## Pd2CrO6 in P-1, (01-1) surface, ending in 3 O over Pd2Cr, from the bulk band edges
r2SCAN+rVV10 results
valence band maximum below the vacuum level: 7.8 eV

## Ti2Te in No. 194
PBEsol+DMFT results
largest long-lived d-shell local moment in the paramagnetic state: 0.150 μ_B
maximum equal-time d-shell moment: 1.671 μ_B
mass enhancement m*/m: 1.230

## LaYNBr3 in No. 12
r2SCAN+rVV10 results
E_above_hull: 42 meV/atom
atomisation energy per atom: 5.14 eV per atom
mass per unit volume: 4.85 g cm⁻³

## Ti4Ru3Ga in No. 123
r2SCAN results
Ga 4p orbital occupancy per atom: 2.5
centre of gravity of the occupied Ga 4p states with respect to the Fermi energy: -3.55 eV